Calculated properties

1. Ba(SCN)Cl (space group P21/m): r²SCAN vibrational free energy at 50 K 64 meV per atom, vibrational free energy at 100 K 60 meV per atom, vibrational free energy at 200 K 41 meV per atom, vibrational free energy at 298 K 13 meV per atom, vibrational free energy at 600 K -111 meV per atom, vibrational free energy at 1000 K -330 meV per atom
2. La₄As₃ (space group No. 220): r²SCAN average volume per atom 28.0 Å3/atom
3. Ir₂CrO₇ (space group No. 129): r2SCAN+rVV10 (remark: the magnetic order is undecided) maximum magnetic moment on an individual atom 0.79 μ_B, μ_0M_s 0.00 T, absolute value of the spin polarization at E_F 0.00 %
4. HfNiSr₂S₅ (space group No. 36): r²SCAN Ni-projected spin moment magnitude from a calculation with spin-orbit coupling 1.28 μ_B
5. C11H12AgBrN2 (space group P-1): r2SCAN+rVV10 shifted to the HSE06 gap static index of refraction (electronic only) 1.84, high-frequency dielectric constant 3.37, refractive index at 589 nm 1.89, double refraction at long wavelengths 0.164, Δn at 589 nm 0.175, Abbe value 22
6. RhZrLu₂ (space group No. 123): r²SCAN ΔE_f -0.45 eV/atom
7. Hf₂ScN (space group No. 156): r²SCAN density ρ 10.15 g/cm^3, decomposition energy (negative if stable) 28 meV per atom, cohesive energy of the solid 6.46 eV/atom, DOS(E_F) 0.53 per eV per atom
8. SnTiNb2S8 (space group Cm): PET-OMat-S (machine-learned potential) (remark: doubtful: it includes the strain energy of another functional's geometry) ΔE_f -0.88 eV/atom
9. CoCaSrF₇ (space group No. 62): r2SCAN+U dE_g/dP -2.8 meV/GPa, calculated volume deformation potential of the band gap a_V 0.19 eV, calculated volume deformation potential of the minimum direct band gap 0.20 eV, log-log slope of magnetic moment versus volume 0.01, bulk modulus 67.5 GPa
10. Al₆Ni₆Y (space group No. 71): r²SCAN average volume per atom 13.3 Å3/atom
11. FeKFCl₂ (space group No. 123), sulfur-for-fluorine substitution (S_{F}), substituted fraction x = 1/6: r2SCAN+rVV10 substitutional energy 3.98 eV
12. Y₆BSe₃S₂ (space group No. 12), (10-1) surface plane, Y-terminated, with Y₄BSe₃S₂ beneath: r²SCAN shift of the outer Y atoms toward the vacuum, relative to the slab midplane -0.38 Å
13. Fm-3m BaO(100) on Fm-3m RbI(100): r2SCAN+rVV10 with HSE06 band edges VBO (BaO relative to RbI) 1.90 eV, CBO (BaO relative to RbI) 0.518 eV
14. Ti₂N₂O (space group No. 69): r2SCAN+D3(BJ)-ATM static relative permittivity 28.3
15. Ho₂LaCs₃Se₆ (space group No. 12): r2SCAN+rVV10 electron effective mass m_n* (density of states) 1.2 m_e, effective density of states at the conduction band edge at 300 K 3.3e+19 cm⁻³, energy of the next conduction band above the lowest one 0.46 eV, hole effective mass m_h* 0.91 m_e, effective hole mass for density of states calculations 1.7 m_e, effective DOS N_v (T = 300 K) 5.3e+19 cm⁻³
16. Ba2Cu2Cd2S5 (space group C2/m), Cd on Ba's site: HSE (+1/0) charge transition level above the VBM 0.04 eV, (+1/0) charge transition level below the CBM 2.16 eV, (0/−1) charge transition level above the VBM 1.70 eV, (0/−1) charge transition level below the CBM 0.50 eV, (−1/−2) charge transition level above the VBM 1.83 eV, (−1/−2) charge transition level below the CBM 0.36 eV